Calculated properties

We ran WC on MgCd3ZnS3Se2 (P1) (P1 order with 47% unlike pairs) (remark: doubtful: it includes the strain energy of another functional's geometry) and found that its total energy minus that of the Cm configuration in which 37% of pairs are unlike is -8.899 meV/atom.